Calculated properties

According to DFT-r2SCAN, AuIr2Ba6 [P-31m] has a 11 component of the elastic stiffness tensor in Voigt notation of 36.5 GPa, a 12 component of the elastic stiffness tensor in Voigt notation of 17.9 GPa, a 13 component of the elastic stiffness tensor in Voigt notation of 13.2 GPa, a 33 component of the elastic stiffness tensor in Voigt notation of 29.0 GPa, a 44 component of the elastic stiffness tensor in Voigt notation of 8.1 GPa and a 15 component of the elastic stiffness tensor in Voigt notation of -1.4 GPa. At the r2SCAN+U+rVV10 level, Fe3(SO4)2(OH)5·2H2O [P1] shows a magnetic moment of 0.00 Bohr magnetons per atom. According to r2SCAN+rVV10 shifted to the HSE06 gap, C13H15BrF4N2 [Cc] has a refractive index in the long-wavelength limit of 1.70, a clamped-ion dielectric permittivity ε(∞) of 2.88, a refractive index at a wavelength of 589 nm of 1.73, a birefringence Δn at long wavelengths of 0.120, a birefringence Δn at 589 nm of 0.134 and a νd of 32. According to r2SCAN+rVV10, AlSnBrCl4 [C2/m] has a Bader partial charge averaged over Al sites of 2.46 e, a Bader partial charge averaged over Sn sites of 1.29 e, a Bader partial charge averaged over Br sites of -0.53 e and a Bader partial charge averaged over Cl sites of -0.80 e. At the r2SCAN + SOC level, electrons in the conduction band of Sr6SeS5 [C2/m] shows a highest power factor normalised by the relaxation time at 300 K of 10 ×10¹⁰ W/(m K² s), a highest power factor normalised by the relaxation time at 600 K of 28 ×10¹⁰ W/(m K² s) and a highest power factor normalised by the relaxation time at 900 K of 49 ×10¹⁰ W/(m K² s). At the DFT-HSE06 level, V_In in InSiSe3 [P-31m] (remark: further charges may be stable) shows a (3-/2-) thermodynamic transition level above the valence band edge of 1.20 eV and a (3-/2-) thermodynamic transition level below the conduction band edge of 0.43 eV. According to DD-RSH-CAM, N_O in W2LaRbO8 [C2/m] (4i Wyckoff site with reduced coordinates (0.49, 0, 0.65)) (remark: further charges may be stable) has a (+/3+) thermodynamic transition level above the valence band edge of 2.47 eV, a (+/3+) thermodynamic transition level below the conduction band edge of 4.23 eV, a (0/+) thermodynamic transition level above the valence band edge of 2.65 eV, a donor ionization energy (0/+) of 4.05 eV, an acceptor ionization energy (-/0) of 3.35 eV and a (-/0) thermodynamic transition level below the conduction band edge of 3.35 eV. At the SevenNet-0 (machine-learned potential) level, Ga2Ni3Ge [P-3m1] (remark: without LO-TO splitting) shows a highest Γ-point phonon frequency of 211 cm-1. According to DFT-r2SCAN, Mo3NaS3 [P6_3/m] has a visible transmittance T_vis at a film thickness of 10 nm of 40 %, an energy width ΔE of the hyperbolic window of 0.49 eV and a mean imaginary dielectric constant ε₂ due to interband transitions at wavelengths of 800 to 2500 nm of 0.31. According to DFT-r2SCAN, Ti3Sn2O10 [Cmm2] has a powder d_eff of 1.06 pm/V, a max. d_SHG (all polarizations parallel) of 1.69 pm/V and a Miller's rule coefficient Δ of 0.011 pm/V. According to DFT-r2SCAN, W3Sr [P4/nmm] has a cell volume per atom of 25.8 A^3/atom. According to r2SCAN with HSE06 band edges, Nb_Mo in majindeite (Mo3Mg2O8) has a (0/+) thermodynamic transition level above the valence band edge of 0.75 eV, a donor ionization energy (0/+) of 1.16 eV, an acceptor ionization energy (-/0) of 1.40 eV and a (-/0) thermodynamic transition level below the conduction band edge of 0.50 eV. According to HSE12s, SrLi2K2P2 [R-3m] (biaxial ε∥ = -3%, (0001) plane) has a theoretical band gap of 0.00 eV. At the DFT-r2SCAN level, Co3Be5B [P-62m] shows a largest atomic magnetic moment of 0.80 Bohr magnetons, a saturation magnetization of 0.36 T, a magnitude of the spin polarisation of the Fermi-level density of states of 34 % and an energy by which FM order is favored over the best competing order of 4.5 meV per magnetic atom. At the PET-OMAD-S (machine-learned potential) level, the MoRb2O2S2 (001) surface [C2/c] (8.4 Å slab) shows a γ_surf of 0.12 J/m². According to DFT-r2SCAN, AgCu3 [Pmma] has an interband ε2 at 3 eV of 6.0 and an interband ε2 at 5 eV of 5.2. According to DFT-r2SCAN, InTlO2 [R-3m] has a cell volume per atom of 15.5 A^3/atom. According to DFT-r2SCAN, SnHg2F8 [C2/m] has an energy above the convex hull of 6 meV atom⁻¹, a cohesive energy of the solid of 3.13 eV per atom, a mass density of 7.04 g cm⁻³ and a formation energy E_f calculated with spin–orbit coupling (SOC) of -2.091 eV per atom. At the r2SCAN+rVV10 level, Hf–La–Al–O glass (26.4 at.% Hf, 4.9 at.% La, 3.5 at.% Al and 65.3 at.% O) (remark: a learned potential made the glass) shows a ρ of 8.511 g cm⁻³, an elastic modulus of 143.409 GPa, an average coordination number of the cations of 6.328, an average bond length of 2.151 angstrom and a formation energy E_f of -3.706 eV per atom. At the DFT-r2SCAN level, La3CoIn [Pm-3m] shows a formation enthalpy of -0.30 eV per atom. According to HSE06 + SOC, LaAs2P [Pm] has a thermopower of the undoped material at 300 K assuming DOS-proportional scattering of 22 μV K⁻¹, a thermopower of the undoped material at 600 K assuming DOS-proportional scattering of -26 μV K⁻¹ and a thermopower of the undoped material at 900 K assuming DOS-proportional scattering of -55 μV K⁻¹. At the r2SCAN+rVV10 level, monolayer antimonene on RhTe2 shows an unrelaxed work of separation W_sep of 0.414 J/m², an interlayer distance of 3.05 angstrom, a work function Φ of the contact of 5.22 eV and a sheet-induced vacuum level shift of -0.884 eV. At the DFT-r2SCAN level, CrZrP [P4/nmm] shows a largest spin magnetic moment in an atom-centered sphere of 2.57 Bohr magnetons. According to DFT-r2SCAN, Sn2Pd4Sr [I4/mcm] has a R at λ = 450 nm of 34 %, a R at λ = 550 nm of 49 %, a R at λ = 633 nm of 57 % and a R at λ = 650 nm of 58 %.